DFT results

1. CaLaNi4 (F-43m): r²SCAN 5d-projected electron count per La site in the occupied bands 2.9, E_F-referenced center of mass of the occupied La 5d partial DOS -2.51 eV, 4f-projected electron count per La site in the occupied bands 0.3, E_F-referenced center of mass of the occupied La 4f partial DOS -1.73 eV, 3d-projected electron count per Ni site in the occupied bands 8.9, E_F-referenced center of mass of the occupied Ni 3d partial DOS -1.72 eV
2. La4CoRu (P2_1/c): r²SCAN 5d-projected electron count per La site in the occupied bands 2.1, E_F-referenced center of mass of the occupied La 5d partial DOS -1.65 eV, 4f-projected electron count per La site in the occupied bands 0.2, E_F-referenced center of mass of the occupied La 4f partial DOS -1.55 eV, 3d-projected electron count per Co site in the occupied bands 8.0, E_F-referenced center of mass of the occupied Co 3d partial DOS -1.57 eV